According to DFT-PBE, tetragonal lithium lanthanum tungstate in I-4 has a unit cell volume (Z = 2) of 329.7 Å³. At the rVV10 level, hexagonal CeHI2 in P6_3/mmc shows a conventional cell volume of 233.1 Å³ and a number of atoms in the cell of 8.